Computed values

Within DFT-PBEsol, Pb2SSe (R-3m) is found to have a unit cell volume (hexagonal axes) of 324.4 Å³, a number of atoms in the cell of 12 and a volume per atom of 27.03 Å³.

monoclinic BaCuB₂O₅ (C2, No. 5) was studied in r2SCAN+D3, where its conventional cell volume (18 atoms) equals 232.9 Å³ and its volume per atom equals 12.94 Å³.

monoclinic Mg₃PdIn (C2/m, No. 12) was studied in DFT-r2SCAN, where its cell volume V (Z = 4) equals 411.2 Å³.

rhombohedral Pb₆Cr₂O₉ (R32, No. 155) was studied in DFT-r2SCAN, where its conventional cell volume (hexagonal axes) equals 856.8 Å³ and its number of atoms in the cell equals 51.